DFT results

We ran DFT (r2SCAN) on Ni₃Sb₄Zr₃ (space group I4̄3d, #220) and found that its constant-volume heat capacity at 50 K is 73 J/(mol K), its constant-volume heat capacity at 100 K is 165 J/(mol K), its constant-volume heat capacity at 200 K is 222 J/(mol K), its constant-volume heat capacity at 298 K is 236 J/(mol K), its constant-volume heat capacity at 600 K is 246 J/(mol K) and its constant-volume heat capacity at 1000 K is 248 J/(mol K). When amorphous 72.6SnO₂·11.7In₂O₃·15.6ZnO is calculated with r2SCAN+rVV10 (remark: a learned potential made the glass), the vibrational entropy at 300 K is 2.48 k_B per atom and the E_ZPE is 66.1 meV/atom. We ran DFT (r2SCAN) on Au₆GaLa₂ (space group P3̄m1, #164) and found that its energy above the ground-state hull is 49 meV/atom, its E_coh is 4.17 eV atom⁻¹, its density of states at the Fermi energy is 0.40 per eV per atom, its Sommerfeld parameter γ from the bare DOS at E_F is 8.46 mJ/(mol K²), its theoretical density is 13.01 g/cm3 and its heat of formation with spin-orbit effects included is -0.698 eV atom⁻¹. We ran DFT (r2SCAN) on MnCuSb2 (space group P-3m1) and found that its energy above the ground-state hull is 45 meV/atom, its E_coh is 3.13 eV atom⁻¹, its density of states at the Fermi energy is 0.40 per eV per atom, its Sommerfeld parameter γ from the bare DOS at E_F is 3.76 mJ/(mol K²), its theoretical density is 7.43 g/cm3 and its heat of formation with spin-orbit effects included is -0.073 eV atom⁻¹. When MgZrP2 (space group R-3m) is calculated with DFT (r2SCAN), the energy above the ground-state hull is 55 meV/atom, the E_coh is 4.62 eV atom⁻¹, the density of states at the Fermi energy is 0.15 per eV per atom, the Sommerfeld parameter γ from the bare DOS at E_F is 1.40 mJ/(mol K²) and the theoretical density is 3.87 g/cm3. When B₂CoIr₂Lu (space group Cmmm, #65) is calculated with DFT (r2SCAN), the energy above the ground-state hull is 0.0 meV/atom, the E_coh is 6.62 eV atom⁻¹, the density of states at the Fermi energy is 0.27 per eV per atom, the Sommerfeld parameter γ from the bare DOS at E_F is 3.78 mJ/(mol K²), the theoretical density is 14.55 g/cm3 and the heat of formation with spin-orbit effects included is -0.663 eV atom⁻¹. When Co₂Mn₁₃ (space group C2/m, #12) is calculated with PBEsol+DMFT, the Sommerfeld coefficient γ is 103.30 mJ/(mol K²). We ran DFT (r2SCAN) on Ru₅V₄Zn (space group P4/mmm, #123) and found that its energy above the ground-state hull is 19 meV/atom, its E_coh is 5.51 eV atom⁻¹, its density of states at the Fermi energy is 0.73 per eV per atom, its Sommerfeld parameter γ from the bare DOS at E_F is 17.2 mJ/(mol K²) and its theoretical density is 9.61 g/cm3. We ran PBEsol+DMFT on Mn3Co5 (space group Pmm2) (+3% biaxial strain in the (001) plane) and found that its Sommerfeld coefficient γ is 53.072 mJ/(mol K²). When GaMn₆Si₃Sn₂ (space group Cmmm, #65) is calculated with PBEsol+DMFT, the Sommerfeld coefficient γ is 117.20 mJ/(mol K²). We ran PBEsol+DMFT on CN₃V₂W₂ (space group Cmmm, #65) and found that its Sommerfeld coefficient γ is 20.520 mJ/(mol K²). We ran r2SCAN+rVV10 on Ac4PtSe3 (space group Cmmm) and found that its energy above the ground-state hull is 14 meV/atom, its E_coh is 5.62 eV atom⁻¹, its density of states at the Fermi energy is 0.62 per eV per atom, its Sommerfeld parameter γ from the bare DOS at E_F is 11.68 mJ/(mol K²), its theoretical density is 8.79 g/cm3 and its heat of formation with spin-orbit effects included is -1.907 eV atom⁻¹. When CoLaZn₃ (space group Pm3̄m, #221) (15 GPa) is calculated with PBEsol+DMFT, the Sommerfeld coefficient γ is 13.960 mJ/(mol K²). When CPV₃ (space group Pnma, #62) is calculated with DFT (r2SCAN), the energy above the ground-state hull is 15 meV/atom, the E_coh is 5.79 eV atom⁻¹, the density of states at the Fermi energy is 0.65 per eV per atom, the Sommerfeld parameter γ from the bare DOS at E_F is 7.70 mJ/(mol K²) and the theoretical density is 5.88 g/cm3. When Mo₃Pd₂Rh₃ (space group Immm, #71) is calculated with DFT (r2SCAN), the energy above the ground-state hull is 62 meV/atom, the E_coh is 5.29 eV atom⁻¹, the density of states at the Fermi energy is 0.83 per eV per atom, the Sommerfeld parameter γ from the bare DOS at E_F is 15.60 mJ/(mol K²) and the theoretical density is 11.54 g/cm3. We ran DFT (r2SCAN) on InMnNi₂ (space group I4/mmm, #139) and found that its energy above the ground-state hull is 44 meV/atom, its E_coh is 3.95 eV atom⁻¹, its density of states at the Fermi energy is 0.41 per eV per atom, its Sommerfeld parameter γ from the bare DOS at E_F is 3.84 mJ/(mol K²) and its theoretical density is 8.70 g/cm3. When CrMoW₆ (space group Cmmm, #65) is calculated with DFT (r2SCAN), the energy above the ground-state hull is 72 meV/atom, the E_coh is 7.05 eV atom⁻¹, the density of states at the Fermi energy is 0.41 per eV per atom, the Sommerfeld parameter γ from the bare DOS at E_F is 7.68 mJ/(mol K²) and the theoretical density is 16.87 g/cm3. When the (10-10) surface of Hf2VN3 (space group P-3m1) (8.1 Å film) is calculated with PBEsol+DMFT, the Sommerfeld coefficient γ is 8.328 mJ/(mol K²). We ran DFT (r2SCAN) on Cu₃F₁₂KLi₄ (space group Im3̄, #204) and found that its energy above the ground-state hull is 28 meV/atom, its E_coh is 3.94 eV atom⁻¹, its density of states at the Fermi energy is 0.76 per eV per atom, its Sommerfeld parameter γ from the bare DOS at E_F is 36.0 mJ/(mol K²) and its theoretical density is 3.90 g/cm3. We ran DFT (r2SCAN) on calcium yttrium oxoborate (Ca4YO(BO3)3) (space group Cm, #8) and found that its constant-volume heat capacity at 50 K is 41 J/(mol K), its constant-volume heat capacity at 100 K is 130 J/(mol K), its constant-volume heat capacity at 200 K is 247 J/(mol K), its constant-volume heat capacity at 298 K is 308 J/(mol K), its constant-volume heat capacity at 600 K is 391 J/(mol K) and its constant-volume heat capacity at 1000 K is 425 J/(mol K). We ran r2SCAN, harmonic, at constant volume on BaMgO₆Pt₂ (space group P3̄1m, #162) and found that its C_V(298 K) from r2SCAN harmonic phonons is 186 J/(mol K). We ran DFT (r2SCAN) on CoPt12In3 (space group P4/mmm) and found that its energy above the ground-state hull is 8 meV/atom, its E_coh is 5.36 eV atom⁻¹, its density of states at the Fermi energy is 0.79 per eV per atom, its Sommerfeld parameter γ from the bare DOS at E_F is 29.8 mJ/(mol K²), its theoretical density is 18.08 g/cm3 and its heat of formation with spin-orbit effects included is -0.319 eV atom⁻¹. We ran DFT (r2SCAN) on AgAl with Pt on 2 of 10 Ag sites and Zn on 2 of 10 Al sites (remark: it fails the test of stability) and found that its reaction volume change ΔV/V_0 (elements → compound) is -0.477 %, its formation energy relative to the pure elements is -0.129 eV/atom and its formation energy relative to competing phases is 0.18 eV/atom. When RuICl2 (space group Cmcm) is calculated with r2SCAN+rVV10, the energy above the ground-state hull is 19 meV/atom, the E_coh is 3.27 eV atom⁻¹, the density of states at the Fermi energy is 0.69 per eV per atom, the Sommerfeld parameter γ from the bare DOS at E_F is 6.48 mJ/(mol K²), the theoretical density is 4.75 g/cm3 and the heat of formation with spin-orbit effects included is -0.579 eV atom⁻¹.